First-principles data

crystal & symmetry & functional & result \\
\hline
Ti3Ge & Cmcm & DFT-r2SCAN & cell volume 255.6 Å³; number of formula units Z 4 \\
body-centered cubic Pd & - & LAK & cell volume (2 atoms) 32.89 Å³ \\
Pb6S5Te & No. 12 & DFT-PBEsol & cell volume V (Z = 2) 647.1 Å³ \\
LaPb2 & No. 141 & r2SCAN+rVV10 & unit-cell volume 397.9 Å³; number of formula units Z 4 \\
CdIn2S4 & No. 121 & PET-OMAD-S+D3(BJ) (machine-learned potential) & unit cell volume 331.9 Å³; number of atoms in the cell 14 \\
NaBa2RuO6 & No. 225 & SevenNet-l3i5 (machine-learned potential) & cell volume (Z = 4) 582.2 Å³ \\
In2Se & No. 12 & DFT-PBEsol & cell volume V (12 atoms) 314.7 Å³ \\
Ga7P4Sb3 & No. 160 & MACE-MPA-0 (machine-learned potential) & cell volume V (hexagonal axes) 1028 Å³; number of formula units Z 3 \\